DFT results

formula; symmetry; method; result
W2SiO6; Fddd; r2SCAN meta-GGA; unit-cell volume (72 atoms) 694.8 Å³
BaAgZnGa2; I-4m2; r2SCAN+SOC; "volume of the unit cell 226.7 Å³; number of formula units Z 2"